Computed values

We ran MEAM (force field) on ZrAg (R-3m) and found that its volume of the conventional unit cell (hexagonal axes, Z = 3) is 122.1 Å³ and its volume per atom is 20.35 Å³. When Cs2SeI4 (I4/mmm) is calculated with r2SCAN+D4, the unit cell volume is 718.5 Å³, the number of atoms in the cell is 14 and the volume per atom is 51.32 Å³. When BaLaF5 (Cm) is calculated with r2SCAN, the unit-cell volume (Z = 6) is 658.6 Å³. We ran PBEsol on TiTaCo (I4mm) and found that its volume of the unit cell (Z = 2) is 86.82 Å³ and its volume per atom is 14.47 Å³.